C2 Mo3 N2 Ta1 in No. 156 by DFT-PBEsol → volume of the conventional unit cell (8 atoms) 82.02 Å³, volume per atom 10.25 Å³
Br3 Cs1 Ta1 in No. 194 by DFT-r2SCAN → cell volume (10 atoms) 319.9 Å³
Au1 Cr3 in No. 223 by r2SCAN+rVV10 → cell volume V (Z = 2) 101.9 Å³, volume per atom 12.74 Å³
InAgB2C2 in P-3m1 by DFT-PBEsol → unit cell volume (Z = 1) 65.69 Å³, volume per atom 10.95 Å³
Cu1 Ga2 La1 Zn1 in No. 119 by DFT-r2SCAN → cell volume 189.3 Å³, number of formula units Z 2
Ag1 In1 O4 Zn2 in No. 121 by DFT-PBEsol → unit cell volume (16 atoms) 218.4 Å³
Hg2 Sn2 Sr1 in No. 139 by rev-vdW-DF2 → cell volume V 301.0 Å³, number of atoms in the cell 10
O8 Sn3 Ti1 in No. 3 by DFT-PBE → volume of the conventional unit cell 145.1 Å³, number of atoms in the cell 12
PbAg2Se2 in P-3m1 by DFT (LDA) → unit cell volume 113.9 Å³, number of atoms in the cell 5, volume per atom 22.78 Å³
Sc1 Se2 Tl1 in No. 166 by AM05 → unit cell volume (hexagonal axes, Z = 3) 308.1 Å³
trirutile cobalt(II) antimonate by r2SCAN+U → unit cell volume 203.6 Å³, number of formula units Z 2
Ge2N2O in I4/mmm by WC → unit cell volume 137.9 Å³, number of formula units Z 2
Au3 Hf1 Hg1 Li1 in No. 8 by HISS → conventional cell volume 217.8 Å³, number of atoms in the cell 12
Cs1 F6 Pt1 in No. 166 by WC → volume of the conventional unit cell (hexagonal axes, Z = 3) 404.0 Å³
As1 B3 N1 Sb1 in No. 156 by PET-OMat-S (machine-learned potential) → cell volume V (6 atoms) 77.28 Å³
hafnium triselenide (HfSe3) in No. 11 by HSE06+D3 → unit-cell volume (Z = 2) 178.1 Å³, volume per atom 22.26 Å³
Sb9 Zn1 Zr5 in No. 85 by DFT-r2SCAN → unit cell volume (Z = 2) 704.7 Å³, volume per atom 23.49 Å³
K3PaSe8 in I-42m by r2SCAN+rVV10 → conventional cell volume (Z = 2) 744.2 Å³, volume per atom 31.01 Å³
TiVCN in P4/mmm by DFT-PBEsol → cell volume 36.40 Å³, number of formula units Z 1
thallium(I) hexafluorophosphate (TlPF6) in No. 148 by DFT-HSE06 → cell volume (hexagonal axes, 24 atoms) 384.3 Å³
Au1 Cl6 Cs2 Sb1 in No. 123 by PET-MAD-S 1.6 (machine-learned potential) → unit-cell volume (10 atoms) 319.6 Å³
Mn7 Ni1 O48 P12 in No. 1 by r2SCAN+U → unit cell volume (Z = 1) 773.8 Å³, volume per atom 11.38 Å³
spinel cadmium indium selenide by DFT-PBE → cell volume V 1551 Å³, number of formula units Z 8
Ni5 Sc1 in No. 191 by DFT-r2SCAN → conventional cell volume (Z = 1) 74.94 Å³